1. YGaN$_2$ (P$\bar{4}$m2): PET-OMAD-S (machine-learned potential) ΔH$_f$ -0.9 eV atom⁻¹
2. Na2Be2AsP (P4mm): r2SCAN meta-GGA ΔH$_f$ -0.5 eV atom⁻¹
3. MgC$_4$H$_4$O$_4$ (C2), neutral vacancy on the O sublattice (V$_{O}$) (site 2 of 2), 26-atom cell: DFT-LDA theoretical maximum gap around the Fermi energy 2.594 eV, theoretical energy of the lowest unoccupied state relative to the highest occupied state 2.594 eV
4. 1T-HfSe$_2$ (P$\bar{3}$m1), ultrathin sheet, 2 layers: PBE+D3(BJ) cleaving energy 0.5 J/m²
5. MgZn3Se4 (P-43m): PET-OMAD-S (machine-learned potential) transverse sound velocity v$_t$ of the polycrystalline aggregate 2.215 km/s, Debye characteristic temperature from elastic data 258.6 K
6. Ba$_2$Bi$_2$Sb (Imm2): r²SCAN+rVV10 mass per unit volume 7.20 g/cm^3, decomposition energy (negative if stable) 1 meV atom⁻¹, cohesive energy E$_c$ 3.46 eV atom⁻¹, DOS at the Fermi level 0.43 per eV per atom
7. CsHgF$_3$ (Pm$\bar{3}$m), on the lattice of CsCdF3: HSE06@PBE theoretical band gap 2.5 eV
8. Cu$_2$MnGeSe$_4$ (Pmn2$_1$): r2SCAN meta-GGA mass per unit volume 5.30 g/cm^3, decomposition energy (negative if stable) 12 meV atom⁻¹, cohesive energy E$_c$ 3.58 eV atom⁻¹; vs experiment: density 5.26 g/cm³ (orthorhombic, calculated from lattice parameters)
9. Hf$_7$O$_{10}$F$_8$ (P2/m): HSE06 hybrid DFT cell volume per atom 14 Å³ per atom
10. TiTaW$_2$ (P4/mmm): DFT (PBE) bulk modulus 218 GPa
11. Cs$_2$Po (P$\bar{6}$2m): r²SCAN+rVV10 mass per unit volume 4.83 g/cm^3, decomposition energy (negative if stable) 8 meV atom⁻¹, cohesive energy E$_c$ 2.46 eV atom⁻¹
12. CsCaI3 (Cmcm): DD-RSH-CAM with spin-orbit coupling theoretical band gap 5.5 eV